Simulation summary

1. Ga3InP3As [R3m]: PBEsol conventional cell volume (hexagonal axes) 527.9 Å³, number of formula units Z 3
2. CsO2I [C2/c]: PBEsol conventional cell volume 365.3 Å³, number of atoms in the cell 16
3. Co2VO5 [P-1]: PBE conventional cell volume 149.8 Å³, number of formula units Z 2
4. Al2S2BrI [Pmm2]: HSE06+D3 conventional cell volume 148.6 Å³, number of formula units Z 1